PET-OMAD-S (machine-learned potential) run on In4Al3As4Bi3 in #160 finished: conventional cell volume (hexagonal axes, Z = 3) = 1242 Å³, volume per atom = 29.56 Å³
r²SCAN+D3(BJ) run on NbV2S6 in #162 finished: cell volume V = 164.8 Å³, number of atoms in the cell = 9, volume per atom = 18.31 Å³
SOGGA run on Lu3Zr in #221 finished: unit cell volume = 102.1 Å³, number of atoms in the cell = 4
r²SCANh run on BaCu2GeS4 in P3121 finished: cell volume V = 519.4 Å³, number of atoms in the cell = 24